Simulation summary

crystal  space group  case  theory  median MFP of heat-carrying phonons [nm]  median phonon group velocity (heat-carrying modes) [km/s]  median phonon lifetime (heat-carrying modes) [ps]
trigonal YbI2  P-3m1  for T = 300 K  r2SCAN+rVV10  26  1.2  18